Simulation summary

At the r2SCAN+rVV10 level, KAsS₂ (No. 15) shows an E_f of -0.75 eV/atom.
According to DFT-r2SCAN, the palladium copper selenide Pd₆CuSe₂ (No. 69) has a ratio of absorption cross-section to particle volume for a small sphere suspended in water at wavelengths of 400 to 700 nm of 19 μm²/μm³ and a ratio of absorption cross-section to particle volume for a small sphere suspended in water at wavelengths of 700 to 1350 nm of 5.0 μm²/μm³.